Simulation summary

| Formula | Space group | Method | Result |
|---|---|---|---|
| La-Ir-Ga compound La6Ir3Ga | #11 | r2SCAN | unit-cell volume 599.4 Å³; number of formula units Z 2; volume per atom 29.97 Å³ |
| Rb2CaSnCl5Br | #38 | PBEsol | volume of the conventional unit cell 658.3 Å³; number of atoms in the cell 20 |
| CuMg4O5 (copper magnesium oxide) | #139 | r2SCAN | volume of the conventional unit cell (Z = 2) 185.8 Å³ |
| Ag-Pt compound AgPt | #129 | MACE-MPA-0 (machine-learned potential) | conventional cell volume 66.48 Å³; number of atoms in the cell 4; volume per atom 16.62 Å³ |
| Ti-Nb-Al compound TiNbAl6 | #65 | r2SCAN | volume of the conventional unit cell 251.5 Å³; number of formula units Z 2 |
| MoSi2-type TaNi2 | - | r2SCAN | volume of the conventional unit cell 77.40 Å³; number of formula units Z 2; volume per atom 12.90 Å³ |
| Fe-Pd-Ga compound FePd8Ga2 | #12 | r2SCAN | unit cell volume 321.9 Å³; number of formula units Z 2 |
| beta-K3AlF6 | I4/m | r2SCAN | cell volume V (100 atoms) 1508 Å³ |